MoSc2B6 [P6/mmm] | DFT (r2SCAN) | lowest optical phonon at the zone centre (negative if imaginary): 254.1 cm⁻¹ | mean linear thermal expansion coefficient at 300 K: 5.468 10⁻⁶/K | mean Grüneisen parameter at 300 K: 1.392 | heat capacity at constant pressure at 300 K: 139.95 J/(mol K) | entropy at 298.15 K: 98.10 J/(mol K)
CuPd2Mg6 [P-3m1] | DFT (r2SCAN) | energy above hull: 51 meV/atom | cohesive energy: 2.82 eV/atom | states at Fermi level: 0.34 per eV per atom | unenhanced Sommerfeld coefficient: 7.29 mJ/(mol K²) | density: 4.48 g/cm³
Nb3AsTe3 [P63/m] | DFT (r2SCAN) | vibrational entropy (50 K): 24.5 J/(mol K) | vibrational entropy (100 K): 83.3 J/(mol K) | vibrational entropy (200 K): 179.2 J/(mol K) | vibrational entropy (298 K): 243.6 J/(mol K) | vibrational entropy (600 K): 361.9 J/(mol K) | vibrational entropy (1000 K): 450.1 J/(mol K)
PuPaNa2Se4 [P2/m] | r2SCAN+rVV10 | energy above hull: 24 meV/atom | cohesive energy: 4.59 eV/atom | states at Fermi level: 0.41 per eV per atom | unenhanced Sommerfeld coefficient: 7.68 mJ/(mol K²) | density: 6.66 g/cm³ | formation energy with spin-orbit coupling: -1.625 eV/atom
Ca4Sr3 [Immm] | DFT (r2SCAN) | energy above hull: 25 meV/atom | cohesive energy: 1.94 eV/atom | states at Fermi level: 1.07 per eV per atom | unenhanced Sommerfeld coefficient: 17.71 mJ/(mol K²) | density: 2.06 g/cm³
AlGa4Rh5 [P4/mmm] | DFT (r2SCAN) | energy above hull: 1 meV/atom | cohesive energy: 5.03 eV/atom | states at Fermi level: 0.27 per eV per atom | unenhanced Sommerfeld coefficient: 6.4 mJ/(mol K²) | density: 10.11 g/cm³
Bi4Rh6Ba [P-6m2] | DFT (r2SCAN) | energy above hull: 100 meV/atom | cohesive energy: 4.19 eV/atom | states at Fermi level: 0.51 per eV per atom | unenhanced Sommerfeld coefficient: 13.1 mJ/(mol K²) | density: 11.78 g/cm³ | formation energy with spin-orbit coupling: -0.156 eV/atom
RhCa3Si3 [Cmcm] | DFT (r2SCAN) | energy above hull: 82 meV/atom | cohesive energy: 4.34 eV/atom | states at Fermi level: 0.47 per eV per atom | unenhanced Sommerfeld coefficient: 7.77 mJ/(mol K²) | density: 3.47 g/cm³
Ni3Mn(PO4)4 [Pm] | r2SCAN+U | energy above hull: 101 meV/atom | states at Fermi level: 0.09 per eV per atom | unenhanced Sommerfeld coefficient: 5.0 mJ/(mol K²) | density: 4.00 g/cm³
Cu3SiTe4 [I-42m] | r2SCAN+rVV10 | energy above hull: 0.0 meV/atom | cohesive energy: 3.52 eV/atom | states at Fermi level: 0.48 per eV per atom | unenhanced Sommerfeld coefficient: 8.96 mJ/(mol K²) | density: 5.99 g/cm³ | formation energy with spin-orbit coupling: -0.108 eV/atom
LaAuGe3 [I4mm] | DFT (r2SCAN) | energy above hull: 102 meV/atom | cohesive energy: 4.28 eV/atom | states at Fermi level: 0.41 per eV per atom | unenhanced Sommerfeld coefficient: 4.80 mJ/(mol K²) | density: 8.63 g/cm³ | formation energy with spin-orbit coupling: -0.496 eV/atom
Sn2InNi3 [P6/mmm], ε_biax = +1.5% in the (0001) plane | PBEsol+DMFT | electronic heat capacity coefficient γ: 5.316 mJ/(mol K²)
Pd7Te4 [P21212] | DFT (r2SCAN) | energy above hull: 77 meV/atom | cohesive energy: 3.73 eV/atom | states at Fermi level: 0.45 per eV per atom | unenhanced Sommerfeld coefficient: 11.8 mJ/(mol K²) | density: 9.54 g/cm³ | formation energy with spin-orbit coupling: -0.281 eV/atom
Zn2IrBa2 [C2/m] | DFT (r2SCAN) | energy above hull: 61 meV/atom | cohesive energy: 3.10 eV/atom | states at Fermi level: 0.52 per eV per atom | unenhanced Sommerfeld coefficient: 6.15 mJ/(mol K²) | density: 6.70 g/cm³ | formation energy with spin-orbit coupling: -0.260 eV/atom
NbMg2N3 [C2/c] | DFT (r2SCAN) | isochoric heat capacity (50 K): 7.8 J/(mol K) | isochoric heat capacity (100 K): 31.8 J/(mol K) | isochoric heat capacity (200 K): 79.8 J/(mol K) | isochoric heat capacity (298 K): 107.4 J/(mol K) | isochoric heat capacity (600 K): 136.2 J/(mol K) | isochoric heat capacity (1000 K): 144.6 J/(mol K)
CuCaO2 [Cmmm] | DFT (r2SCAN) | vibrational entropy (50 K): 4.4 J/(mol K) | vibrational entropy (100 K): 19.6 J/(mol K) | vibrational entropy (200 K): 56.0 J/(mol K) | vibrational entropy (298 K): 86.4 J/(mol K) | vibrational entropy (600 K): 149.2 J/(mol K) | vibrational entropy (1000 K): 198.4 J/(mol K)
CoNbHfSi2 [C2/m] | DFT (r2SCAN) | energy above hull: 27 meV/atom | cohesive energy: 6.13 eV/atom | states at Fermi level: 0.47 per eV per atom | unenhanced Sommerfeld coefficient: 5.55 mJ/(mol K²) | density: 8.68 g/cm³ | formation energy with spin-orbit coupling: -0.758 eV/atom
RhZnAl3 [P21/c] | DFT (r2SCAN) | energy above hull: 63 meV/atom | cohesive energy: 4.03 eV/atom | states at Fermi level: 0.02 per eV per atom | unenhanced Sommerfeld coefficient: 0.25 mJ/(mol K²) | density: 5.54 g/cm³
a-Sn15Te85 | r2SCAN+rVV10 (remark: a learned potential made the glass) | vibrational entropy at 300 K: 6.23 k_B per atom | zero-point energy: 15.7 meV/atom
Ti3MoWAl [I4/mmm] | PBEsol+DMFT | electronic heat capacity coefficient γ: 15.264 mJ/(mol K²)
Co, (0001) film, about 10 Å thick, with Ir for the outermost Co | PBEsol+DMFT | electronic heat capacity coefficient γ: 9.315 mJ/(mol K²)
Pd5Au4In [P4/mmm] | DFT (r2SCAN) | energy above hull: 36 meV/atom | cohesive energy: 3.90 eV/atom | states at Fermi level: 0.29 per eV per atom | unenhanced Sommerfeld coefficient: 6.8 mJ/(mol K²) | density: 14.47 g/cm³ | formation energy with spin-orbit coupling: -0.238 eV/atom
Hf4CN3 [R-3m] | a learned potential, quasi-harmonic to first order, at constant pressure, without any electrons' part, on a structure that the potential relaxed and DFT didn't | heat capacity at constant pressure at 300 K by a learned potential: 157.6 J/(mol K)
Ti2Zr2SbAs [I4mm] | DFT (r2SCAN) | energy above hull: 21 meV/atom | cohesive energy: 5.25 eV/atom | states at Fermi level: 0.52 per eV per atom | unenhanced Sommerfeld coefficient: 7.32 mJ/(mol K²) | density: 6.87 g/cm³ | formation energy with spin-orbit coupling: -0.893 eV/atom